Simulation summary

Formula & Space group & Method & Result \\
\hline
V$_3$Zn$_2$N & P4$_1$32 & r2SCAN meta-GGA & formation enthalpy -0.65 eV/atom \\
HgZn2S3 & Cmc21 & r2SCAN+rVV10 & V/N 21.2 Å³ per atom \\